formula & symmetry & functional & remark & result \\
\hline
MgZn$_{10}$In & Pmmm, orthorhombic & r²SCAN & - & bare plasma frequency ω$_{pl}$ 7.24 eV; rms Fermi velocity ⟨v_F²⟩^(1/2) 10.7 ×10⁵ m/s; product of resistivity and mean free path 10.7 ×10⁻¹⁶ Ω m²; minimum plasma energy ħω_p 6.94 eV; largest principal plasma frequency 7.49 eV; product of bulk resistivity and mean free path (ρ$_{0λ}$) along the optimal axis 10.3 ×10⁻¹⁶ Ω m² \\
AgZnCr$_{4}$S$_{8}$ & F-43m, cubic & r²SCAN & metallic, and in good metals electrons carry most of the heat & Pugh's ratio B/G 3.65; longitudinal elastic wave velocity (v$_{l}$) 5.46 km/s; transverse sound velocity 2.45 km/s; average sound velocity 2.76 km/s; Debye temperature θ$_{D}$ 312 K; theoretical minimum κ$_{L}$ 0.83 W m⁻¹ K⁻¹ \\